{"formula": "Ca8ZnSn2", "sg": "C2/m", "xc": "r2SCAN", "magnetisation [T]": 0.035, "spin polarisation at Fermi level [%]": 35}
{"formula": "Cu4Sc2As5", "sg": "I4/mmm, No. 139", "xc": "r2SCAN", "bulk modulus [GPa]": 103}